Simulation summary

Formula & Symmetry & Theory & net spin moment [μ_B/atom] \\
\hline
BeAl$_{3}$B$_{6}$O$_{13}$(OH)$_{3}$ & R3m & DFT-r2SCAN & 0.00 \\
ScFe$_{2}$CP & Cmcm & DFT-r2SCAN & 0.00 \\